## Mg2Ta2FeCoIr2 in No. 115
r²SCAN results
C11: 319 GPa
C12: 80.9 GPa
C13: 127 GPa
C33: 238 GPa
C44: 113 GPa
C66: 59.0 GPa

## Y2MoO4(SeO3)2 in No. 2
r²SCAN results
C44: 47.7 GPa
C55: 52.6 GPa
C66: 54.6 GPa
C14: -1.9 GPa
C15: -4.7 GPa
C16: 12.9 GPa

## Ag2ZnMnO4 in No. 10
r²SCAN+U results
C46: 0.1 GPa

## C20H26MnN4O12S2 in No. 2
r²SCAN+rVV10 results
C24: -2.3 GPa
C25: -5.5 GPa
C26: 1.4 GPa
C34: -13.9 GPa
C35: -5.0 GPa
C36: 8.5 GPa

## LaVNiP2 in No. 119
r²SCAN results
C11: 209 GPa
C12: 59.8 GPa
C13: 79.0 GPa
C33: 128 GPa
C44: 46.2 GPa
C66: 78.9 GPa

## C12H22CdCl2N4S2 in No. 2
r²SCAN+rVV10 results
C11: 39.2 GPa
C12: 18.7 GPa
C13: 16.0 GPa
C22: 27.6 GPa
C23: 12.8 GPa
C33: 20.9 GPa

## La2GaAl7 in No. 115
r²SCAN results
C11: 90.7 GPa
C12: 51.1 GPa
C13: 64.9 GPa
C33: 108 GPa
C44: 33.0 GPa
C66: 39.6 GPa

## ZnNi9O10 in No. 2
r²SCAN+U results
C11: 346 GPa
C12: 146 GPa
C13: 142 GPa
C22: 349 GPa
C23: 134 GPa
C33: 356 GPa

## Sc4AuC3 in No. 194
r²SCAN results
C11: 199 GPa
C12: 88.3 GPa
C13: 81.0 GPa
C33: 195 GPa
C44: 55.7 GPa

## BiMnVO5 in No. 2
r²SCAN+U results
C44: 32.9 GPa
C55: 40.5 GPa
C66: 28.7 GPa
C14: 1.4 GPa
C15: -2.9 GPa
C16: 8.7 GPa

## Ba3InO in No. 221
r²SCAN+rVV10 results
C11: 53.0 GPa
C12: 27.8 GPa
C44: 21.7 GPa

## Zr2MnIr4Si3 in No. 115
r²SCAN results
C11: 299 GPa
C12: 164 GPa
C13: 180 GPa
C33: 287 GPa
C44: 54.6 GPa
C66: 106 GPa

## C7H13N3 in No. 2
r²SCAN+rVV10 results
C45: 0.2 GPa
C46: -2.2 GPa
C56: 1.3 GPa

## Sc2Hf in No. 12
r²SCAN results
C44: 46.9 GPa
C55: 47.6 GPa
C66: 45.8 GPa
C15: 2.2 GPa
C25: 3.1 GPa
C35: 1.3 GPa

## La4Se7S in No. 1
r²SCAN+rVV10 results
C44: 33.2 GPa
C55: 33.7 GPa
C66: 55.0 GPa
C14: -2.2 GPa
C15: -0.4 GPa
C16: -0.8 GPa

## La5Mo2O12 in P1
r²SCAN+U results
C11: 180 GPa
C12: 92.7 GPa
C13: 105 GPa
C22: 234 GPa
C23: 108 GPa
C33: 204 GPa

## Gd3MoO7 in No. 62
r²SCAN+U results
C11: 252 GPa
C12: 123 GPa
C13: 68.1 GPa
C22: 288 GPa
C23: 103 GPa
C33: 176 GPa

## LuZrSb in No. 139
r²SCAN results
C11: 119 GPa
C12: 71.6 GPa
C13: 56.7 GPa
C33: 176 GPa
C44: 42.3 GPa
C66: 65.2 GPa

## LiAsF6 in No. 148
r²SCAN results
C15: -2.2 GPa

## Ag4S2F3 in No. 15
r²SCAN results
C11: 101 GPa
C12: 54.0 GPa
C13: 72.5 GPa
C22: 62.3 GPa
C23: 60.0 GPa
C33: 97.3 GPa

## Zr6Zn23B in No. 225
r²SCAN results
C11: 173 GPa
C12: 87.1 GPa
C44: 83.6 GPa

## LuFe2O4 in No. 6
r²SCAN+U results
C11: 202 GPa
C12: 118 GPa
C13: 94.2 GPa
C22: 270 GPa
C23: 172 GPa
C33: 310 GPa

## Sc2Pd2Si in No. 15
r²SCAN results
C46: 7.2 GPa

## La4SnBiO in No. 63
r²SCAN+rVV10 results
C44: 24.7 GPa
C55: 29.9 GPa
C66: 25.0 GPa